DFT-r2SCAN run on La4In3Ge [Pmm2] finished: volume of the conventional unit cell (8 atoms) = 252.9 Å³